First-principles data

Calculations on zinc-blende GaN [F-43m] (temperature: 300) with Boltzmann equation in the hybrid HSE06 yield a HSE06 lattice thermal conductivity κ_lat at 300 K, averaged over x, y and z of 226.3 W/mK, a κL along the lowest-κ direction at 300 K (HSE06, BTE) of 226.32 W/mK, a κph anisotropy ratio (max/min, 300 K, HSE06-BTE) of 1.00, an average phonon linewidth as a percentage of frequency at 300 K from a BTE calculation at the HSE06 level of 0.16 % and a relative weight of the Wigner coherence term in κ_lat at 300 K (BTE with the HSE06 hybrid functional) of 0.59 %. Experiment gives GaN (P63mc) a thermal conductivity of 200 W/(m K) (300 K).